Calculated properties

[DFT (PBEsol)] A15 Nb3Ge in Pm-3n, Au substituting for Ge, 1 in 8: density of states within about 0.4 eV of the Fermi level = 1.055 states/eV per atom
[DFT (PBEsol)] V3Mo3RhGa in R3, 1 + 1 superlattice: density of states within about 0.4 eV of the Fermi level = 1.105 states/eV per atom
[r2SCAN meta-GGA] BaMg2Au2 in I4/mmm, No. 139, Ag substitutional on Au (AgAu), on 1 of 10 sublattice sites: density of states within about 0.4 eV of the Fermi level = 0.481 states/eV per atom
[r2SCAN+D3(BJ)] Hf2Zr2NbS10 in P3m1, No. 156, (0001) in-plane biaxial strain of +1%, no out-of-plane cell relaxation: density of states within about 0.4 eV of the Fermi level = 0.192 states/eV per atom, energy relative to the unstrained cell = 2.238 meV/atom, mean in-plane stress, positive in tension = 1.742 GPa
[HSE12] PdRu7Si4 in I-42m, No. 121: density of states within about 0.4 eV of the Fermi level = 0.695 states/eV per atom
[r2SCAN meta-GGA] LaAl2Si2 in I4/mmm, No. 139, neutral Si antisite on the Al site (SiAl), 45-atom host supercell: density of states within about 0.4 eV of the Fermi level = 0.490 states/eV per atom
[r2SCAN meta-GGA] LaBiRu2O6 in R3, No. 146, Pb substitutional on Bi (PbBi), on 1 of 4 sublattice sites (remark: doubtful: the average over energy may be far from the value at the Fermi level itself, and can even change the other way): density of states within about 0.4 eV of the Fermi level = 0.722 states/eV per atom
[r2SCAN meta-GGA] Nb3Au in Pm-3n, No. 223, Pt substitutional on Nb (PtNb), on 1 of 24 sublattice sites: density of states within about 0.4 eV of the Fermi level = 1.013 states/eV per atom
[DFT (PBEsol)] antiperovskite Sc3SnC: density of states within about 0.4 eV of the Fermi level = 0.455 states/eV per atom, shear modulus (Hill average) = 87.40 GPa, Young's modulus (Hill average) = 207.0 GPa, elastic constant C11 = 241.9 GPa, elastic constant C12 = 42.97 GPa, elastic constant C44 = 80.17 GPa
[v2-sregTM] Ba3AgSb2O9 in P-3m1, No. 164 (remark: doubtful: a missing or small moment may come from starting with too little spin, or none): density of states within about 0.4 eV of the Fermi level = 0.211 states/eV per atom
[DFT-LDA] Zr3IrRhAuZn3 in P3, Cd substituting for Zn, 1 in 9: density of states within about 0.4 eV of the Fermi level = 0.609 states/eV per atom
[r2SCAN+rVV10] IrNi3Ag6Al2 in P3m1, on the lattice of IrNi3Cu6Al2: density of states within about 0.4 eV of the Fermi level = 0.396 states/eV per atom
[r2SCAN meta-GGA] BaSr4Zn in P4/mmm, No. 123, Ga substitutional on Zn (GaZn), on 1 of 4 sublattice sites: density of states within about 0.4 eV of the Fermi level = 1.129 states/eV per atom
[HSE06 hybrid DFT] Rb2Cu2HfTe4 in C2/m, No. 12: density of states within about 0.4 eV of the Fermi level = 0.045 states/eV per atom
[optPBE-vdW] MoN (molybdenum mononitride) in P63/mmc, No. 194, H substitutional on N (HN), on 1 of 16 sublattice sites: density of states within about 0.4 eV of the Fermi level = 0.421 states/eV per atom
[TASK] U2CrN3 in Immm, S substituting for N (next to 2 Cr), 16.7% S: density of states within about 0.4 eV of the Fermi level = 1.009 states/eV per atom, spin polarisation near the Fermi level = 71.17 %, net spin moment of the cell = 14.27 μB, largest spin moment on one atom = 2.746 μB
[HSE06 hybrid DFT] InSb (indium antimonide) in P4/nmm, No. 129: density of states within about 0.4 eV of the Fermi level = 0.282 states/eV per atom, highest zone-centre vibration of the computed cell = 159.5 cm⁻¹
[r2SCAN meta-GGA] Sc3SbTe2 in C2/m, C2/m order: density of states within about 0.4 eV of the Fermi level = 0.625 states/eV per atom, energy relative to the Immm order = -0.959 meV/atom
[HISS] La4BiS7 in P-4m2, No. 115: density of states within about 0.4 eV of the Fermi level = 0.188 states/eV per atom
[HSE12] Hf3Zr3FeSe2 in P-62m, No. 189, superlattice period 1 + 1: density of states within about 0.4 eV of the Fermi level = 0.341 states/eV per atom
[MS1] nine-layer rhombohedral barium ruthenate, -2% (0001) biaxial strain: density of states within about 0.4 eV of the Fermi level = 0.567 states/eV per atom
[r2SCAN meta-GGA] Ti5Ge3 in P63/mcm, No. 193, Fe substitutional on Ti (FeTi) (8-fold site), on 1 of 20 sublattice sites: density of states within about 0.4 eV of the Fermi level = 0.660 states/eV per atom, spin polarisation near the Fermi level = -1.05 %, largest spin moment on one atom = 2.688 μB
[r2SCAN meta-GGA] Ca2Pd4SiGeAs2 in Amm2: density of states within about 0.4 eV of the Fermi level = 0.434 states/eV per atom, highest zone-centre vibration of the computed cell = 343.4 cm⁻¹, energy of mixing from CaPd2SiAs and CaPd2GeAs in the I4mm structure = -0.803 meV/atom
[v2-sregTM] AuCu4Zn4 in I4/mmm, No. 139: density of states within about 0.4 eV of the Fermi level = 0.273 states/eV per atom
[vdW-DF2] VFe14Ir in Cmmm, No. 65 (remark: doubtful): density of states within about 0.4 eV of the Fermi level = 0.913 states/eV per atom, spin polarisation near the Fermi level = 9.62 %, largest spin moment on one atom = 2.397 μB
[DFT-LDA] Ru3CdSiGe in I4/mmm, on the lattice of Ru3ZnSiGe: density of states within about 0.4 eV of the Fermi level = 0.551 states/eV per atom
[r2SCAN meta-GGA] CaIr2In9 in P6/mmm, No. 191, lattice parameters set to BaIr2In9 values: density of states within about 0.4 eV of the Fermi level = 0.286 states/eV per atom
[r2SCAN+rVV10] Mg2ScZrAu2Ag2 in P-4m2, No. 115: density of states within about 0.4 eV of the Fermi level = 0.516 states/eV per atom
[MS-PBEl] orthorhombic lanthanum titanium trioxide, shear strain of +6.75% between the [010] and [001] directions: density of states within about 0.4 eV of the Fermi level = 0.453 states/eV per atom
[r2SCAN meta-GGA] Zr5Al3 in I4/mcm, -0.75% uniaxial strain along [001] (remark: doubtful: the average over energy may be far from the value at the Fermi level itself, and can even change the other way): density of states within about 0.4 eV of the Fermi level = 1.027 states/eV per atom
[DFT (PBEsol)] Ca2Zn7In in P-4m2, No. 115, Ni substitutional on Zn (NiZn) (site 3 of 5), x_Ni = 14.3%: density of states within about 0.4 eV of the Fermi level = 0.517 states/eV per atom
[vdW-DF] Nb2Co8NiTa in P3m1, No. 156: density of states within about 0.4 eV of the Fermi level = 1.286 states/eV per atom, spin polarisation near the Fermi level = -5.22 %, largest spin moment on one atom = 0.452 μB